[r²SCAN] hexagonal La8CoGa3 (space group P6_3mc): cell volume = 693.1 Å³, number of atoms in the cell = 24
[MACE-MPA-0 (machine-learned potential)] monoclinic In2AlGa3As4Sb2 (space group Cm): unit cell volume = 667.8 Å³, number of atoms in the cell = 24